Calculated properties

Task: estimate the DFT (PBEsol) result for tetragonal SnCsICl₂ (#123).
Answer: volume of the unit cell 190.3 Å³, number of formula units Z 1 and volume per atom 38.05 Å³

Q: What does PET-MAD-S 1.6 (machine-learned potential) give for monoclinic HgPb₅Te₆ (#12)?
A: The volume of the unit cell (24 atoms) is 817.8 Å³ and the volume per atom is 34.07 Å³.

Task: estimate the SevenNet-l3i5 (machine-learned potential) result for rhombohedral TiNb₂Hf₂C₅ (#160).
Answer: volume of the unit cell (hexagonal axes) 348.4 Å³ and number of formula units Z 3

Q: What does DFT (PBEsol) give for InGa2Al3N6 (P3m1)?
A: The volume of the unit cell is 138.6 Å³ and the number of formula units Z is 1.